Simulation summary

formula; symmetry; system; method; remark; result
Ag3PSe4; No. 121; -; r²SCAN+SOC; The undoped crystal's own electrons and holes change the coefficient by 10 μV/K or more up to 10¹⁸ per cm³ at 600 K and up to 10¹⁹ at 900 K, and the second set's often at heavier doping and lower temperature too. Those values, of which some even have their sign reversed, hang on the gap, and on giving electrons and holes the same relaxation time. r2SCAN usually makes a gap too narrow. HSE06 gives these bands a gap of 1.29 eV; "undoped electrical conductivity over relaxation time along the a axis at 600 K 0.017 ×10¹⁸ per Ω m s; undoped electrical conductivity over relaxation time along the a axis at 900 K 0.23 ×10¹⁸ per Ω m s; undoped electrical conductivity over relaxation time along the c axis at 600 K 0.013 ×10¹⁸ per Ω m s; undoped electrical conductivity over relaxation time along the c axis at 900 K 0.19 ×10¹⁸ per Ω m s"
Ba3TiP3; Cmce; -; r2SCAN; -; average spin moment per Ti atom including induced moments 0.77 μB
K2Ag2TiS4; P42/mcm; -; HSE06; -; "calculated E_g^dir 2.69 eV; calculated SOC-corrected band gap 2.29 eV"
V2GeC; P63/mmc; -; LAK; without LO-TO splitting; ω_max(Γ) 661 cm^-1
Ta5Rh; No. 123; biaxial ε_∥ = +1%, (001) plane; SCAN+rVV10; -; mean atomic volume 17 A^3/atom
K3Pr2AcO6; No. 12; -; r2SCAN; -; CBM effective mass 0.74 m_0
KLi2Bi; Pmmn; -; PET-OMAD-S+D3(BJ) (machine-learned potential); -; "lowest ω_opt(Γ) (< 0 if imaginary) 42.70 cm^-1; mean phonon thermal conductivity κ_ph at a temperature of 300 K 1.918 W m-1 K-1; lattice thermal conductivity (κ_xx + κ_yy + κ_zz)/3 at 300 K with one isotope per element 1.928 W m-1 K-1"
Cs12Bi3CuO11; No. 1; -; HSE06; -; "calculated E_g^dir 2.61 eV; calculated SOC-corrected band gap 2.55 eV"
zircon-type hafnium orthosilicate; -; N incorporated on the O sublattice next to F incorporated on the O sublattice; HSE06; "F_O–N_O(+5) may not be converged; the host may rearrange around F_O–N_O(+5)"; total magnetization for charge state q = +5 1 μB
CeO(SeO4); C2/c; -; r2SCAN; -; bulk modulus 29 GPa
La6AuAg2; No. 164; -; HSE06; -; calculated energy gap 0.0 eV
anatase titania; -; Si_i diffusion, q = +4; RPA+ on HSE06's orbitals; this method missed its lab check; migration energy barrier for 3D percolation 1.76 eV
Sc2Mo3O12; Pbcn; -; HSE06; -; calculated energy gap 5.2 eV
Tb4MgAs4Te; No. 82; temperature: 300; Boltzmann equation in PET-OMat, on a structure that the potential relaxed and DFT didn't; "without scattering by electrons; metallic, and in good metals electrons carry most of the heat; the lattice part leaves out scattering by electrons, so may be too high"; "lattice thermal conductivity κ_b at 300 K from BTE calculations with an ML potential 2.88 W m-1 K-1; lattice thermal conductivity along the c axis at 300 K (BTE, MLIP) 3.37 W m-1 K-1"
Ni2Cu; No. 164; -; r2SCAN; -; shear modulus μ 85 GPa
Ti4Mo2Al3; No. 12; -; r2SCAN; -; calculated energy gap 0.0 eV
orthorhombic perovskite ScVO3; -; -0.5% uniaxial strain parallel to [010]; PBEsol; -; "maximum local spin moment 1.505 μB; strain energy 0.150 meV per atom; uniaxial stress (tension positive) -0.968 GPa"
α-quartz silicon dioxide; -; Ge incorporated on the Si sublattice next to C incorporated on the Si sublattice; HSE06; -; E_bind ((C_Si–Ge_Si)× formed from C_Si× + Ge_Si×, energy released on pairing) 0.20 eV
RbTaTe3; P63/mmc; -; r²SCAN+rVV10; -; "ε_2^inter(3 eV) 4.9; ε_2^inter(5 eV) 4.4"
MgAg7Zn2Sb2; No. 65; -; r2SCAN; -; "volume-normalised absorption cross-section of a small spherical particle in water over 400–700 nm 15 μm²/μm³; volume-normalised absorption cross-section of a small spherical particle in water over 700–1350 nm 3.9 μm²/μm³"
Ag2C2O5; P1; -; r2SCAN; -; constant-volume specific heat (Cv, 298 K) 0.462 J g⁻¹ K⁻¹
BaGaAs2; No. 15; -; r²SCAN+rVV10; -; "Ba 5p electron count per atom (filled states) 6.0; occupied Ba 5p band center relative to the valence band maximum -13.49 eV; Ga 4s electron count per atom (filled states) 1.1; occupied Ga 4s band center relative to the valence band maximum -6.74 eV; Ga 4p electron count per atom (filled states) 1.9; As 4s electron count per atom (filled states) 1.6"
Ti2TaB6; R-3m; -; r2SCAN; -; "crystallographic density D_x 7.23 g/cm3; E_hull (compound itself excluded from the hull) -12 meV per atom; cohesion energy 7.06 eV per atom; D(E_F) 0.22 per eV per atom"
Ta5Si3N; No. 193; -; r2SCAN; -; "N(E_F) including spin-orbit coupling 0.33 per eV per atom; cohesive energy per atom with spin-orbit coupling (SOC) 7.00 eV per atom"
Y9Mg5Rh4; No. 123; -; r2SCAN; -; bulk modulus 59 GPa
alpha-SnSe; Pnma; Li on Sn's site, in the growth that favours it most; r²SCAN+rVV10 with HSE06 band edges; -; E_form (E_F at midgap) 0.30 eV
Ga2Si2O7; No. 14; N incorporated on the O sublattice, Wyckoff 4e, x = 0.1, y = 0.21, z = 0.31; r²SCAN with HSE06 band edges; further charges may be stable; "N_unpaired (q = 0) 1; N_unpaired (q = -1) 0.00"
ordered Ga0.75Al0.25N; No. 8; Al-site vacancy; r²SCAN with HSE06 band edges; -; PL FWHM (300 K, electron capture, initial charge 0) 0.38 eV
HoMoB4; No. 55; 300 K; r2SCAN; -; "ω at 50% κ_ph accumulation 73 cm^-1; ω at 90% κ_ph accumulation 137 cm^-1"
hexagonal Mg2Ni; P6222; -; r2SCAN; -; "elastic stiffness constant C11 123 GPa; elastic stiffness constant C12 45.7 GPa; elastic stiffness constant C13 41.6 GPa; elastic stiffness constant C33 132 GPa; elastic stiffness constant C44 21.4 GPa"
Sc3Pd3In2Sn; No. 38; -; r2SCAN; -; calculated energy gap 0.0 eV
(103) DyCr2Si2 surface; No. 139; outermost layer Cr, subsurface Si; r2SCAN; -; WF 4.0 eV